First-principles data

Task: estimate the r2SCAN result for AtBi2O4Y (P4/mmm, no. 123).
Answer: mean Bader basin volume (Y) 12.2 Å³, mean Bader basin volume (Bi) 20.7 Å³, mean Bader basin volume (O) 13.8 Å³ and mean Bader basin volume (At) 42.7 Å³

Task: estimate the r2SCAN result for Al2GePt8 (C2/m, no. 12).
Answer: mean Bader basin volume (Pt) 18.8 Å³, mean Bader basin volume (Al) 4.5 Å³ and mean Bader basin volume (Ge) 10.4 Å³

Task: estimate the r2SCAN result for Au2Cs4HRb (C2/m, no. 12).
Answer: mean Bader basin volume (Cs) 52.7 Å³, mean Bader basin volume (Rb) 48.2 Å³, mean Bader basin volume (Au) 57.1 Å³ and mean Bader basin volume (H) 22.0 Å³

Q: What does r2SCAN+rVV10 give for Pt2CrS6 (C2/m)?
A: The mean Bader basin volume (Pt) is 15.5 Å³, the mean Bader basin volume (Cr) is 9.4 Å³ and the mean Bader basin volume (S) is 21.6 Å³.

Q: What does r2SCAN+rVV10 give for NaBaSeF (P4/nmm)?
A: The mean Bader basin volume (Na) is 9.8 Å³, the mean Bader basin volume (Ba) is 26.0 Å³, the mean Bader basin volume (Se) is 44.6 Å³ and the mean Bader basin volume (F) is 15.0 Å³.

Task: estimate the r2SCAN+rVV10 result for As4Ba3Cu2 (C2/m, no. 12).
Answer: mean Bader basin volume (Ba) 27.3 Å³, mean Bader basin volume (Cu) 17.9 Å³ and mean Bader basin volume (As) 29.6 Å³

Task: estimate the r2SCAN result for ordered Ga0.5Al0.5 (I4_1/amd, no. 141).
Answer: mean Bader basin volume (Ga) 19.1 Å³ and mean Bader basin volume (Al) 14.0 Å³

Task: estimate the r2SCAN result for BiCaF6Tl (P-31c, no. 163).
Answer: mean Bader basin volume (Tl) 32.8 Å³, mean Bader basin volume (Ca) 12.1 Å³, mean Bader basin volume (Bi) 18.4 Å³ and mean Bader basin volume (F) 18.8 Å³

Task: estimate the r2SCAN result for MgHfIr2 (P4/mmm).
Answer: mean Bader basin volume (Mg) 4.9 Å³, mean Bader basin volume (Hf) 11.8 Å³ and mean Bader basin volume (Ir) 23.6 Å³

Task: estimate the r2SCAN result for K2Na2Nb2Nd4O13 (C2/c, no. 15).
Answer: mean Bader basin volume (K) 19.5 Å³, mean Bader basin volume (Na) 8.2 Å³, mean Bader basin volume (Nd) 16.9 Å³, mean Bader basin volume (Nb) 10.2 Å³ and mean Bader basin volume (O) 16.2 Å³

Task: estimate the r2SCAN result for G-phase Al16Co7Zr6.
Answer: mean Bader basin volume (Zr) 16.2 Å³, mean Bader basin volume (Co) 25.0 Å³ and mean Bader basin volume (Al) 10.0 Å³

Task: estimate the r2SCAN+rVV10 result for Rb3Te6Th2Y (C2/m, no. 12).
Answer: mean Bader basin volume (Rb) 29.3 Å³, mean Bader basin volume (Y) 17.3 Å³, mean Bader basin volume (Th) 25.5 Å³ and mean Bader basin volume (Te) 48.6 Å³

Q: What does r2SCAN give for Ce2UAs2N2 (C2/m)?
A: The mean Bader basin volume (Ce) is 20.0 Å³, the mean Bader basin volume (U) is 17.7 Å³, the mean Bader basin volume (As) is 30.4 Å³ and the mean Bader basin volume (N) is 13.9 Å³.

Task: estimate the r2SCAN result for BaSi2O5 (Pnma).
Answer: mean Bader basin volume (Ba) 27.0 Å³, mean Bader basin volume (Si) 2.8 Å³ and mean Bader basin volume (O) 17.9 Å³

Q: What does r2SCAN+rVV10 give for Au2Sb2Sr (P2_1/m, no. 11)?
A: The mean Bader basin volume (Sr) is 20.3 Å³, the mean Bader basin volume (Au) is 26.2 Å³ and the mean Bader basin volume (Sb) is 27.1 Å³.

Task: estimate the r2SCAN+rVV10 result for C8H6N2O (P2_1/c, no. 14).
Answer: mean Bader basin volume (C) 10.4 Å³, mean Bader basin volume (H) 5.7 Å³, mean Bader basin volume (O) 15.2 Å³ and mean Bader basin volume (N) 17.7 Å³